crystal; space group; method; decrease in the HSE06 bandgap on including SOC [eV]; HSE06 band gap without SOC [eV]
BiAgI; P3̄m1; HSE06 with spin-orbit coupling; 0.00; 0.00